r²SCAN+rVV10 predicts that Fe(H₂PO₂)₃ (ferric hypophosphite) [R3̄, rhombohedral] has a mean phonon frequency (Fe) of 240 cm-1, a mean phonon frequency (H) of 1419 cm-1, a mean phonon frequency (P) of 500 cm-1 and a mean phonon frequency (O) of 469 cm-1.
r²SCAN+rVV10 predicts that Bi₄GeTe₇ [P3̄m1, trigonal] has a mean phonon frequency (Bi) of 69 cm-1, a mean phonon frequency (Ge) of 84 cm-1 and a mean phonon frequency (Te) of 91 cm-1.
r²SCAN+U gives Na2CoGeO4 [Pmn21] a mean phonon frequency (Na) of 219 cm-1, a mean phonon frequency (Co) of 202 cm-1, a mean phonon frequency (Ge) of 292 cm-1 and a mean phonon frequency (O) of 447 cm-1.
r2SCAN predicts that Cd4OS3 [Pmn21] has a mean phonon frequency (Cd) of 103 cm-1, a mean phonon frequency (O) of 387 cm-1 and a mean phonon frequency (S) of 246 cm-1.